Computed values

With r2SCAN+rVV10, we obtain for fcc Ag(100) on top of cubic BaS(100) a shortest distance across the interface of 2.82 angstrom and an interface dipole barrier of 1.72 eV.